Simulation summary

In4AsSe3 in I4/mmm by r²SCAN+rVV10 → bare plasma frequency ω_pl 6.22 eV, Fermi velocity v_F (rms) 10.4 ×10⁵ m/s, product of electrical resistivity ρ and carrier mean free path λ 13.6 ×10⁻¹⁶ Ω m², minimum plasma frequency 5.91 eV, ω_p,max 6.37 eV, ρ_0λ along the best axis 12.8 ×10⁻¹⁶ Ω m²
Be₂PoTe in P4̄m2 by r²SCAN+rVV10 → rigidity modulus 39 GPa, Young modulus 95 GPa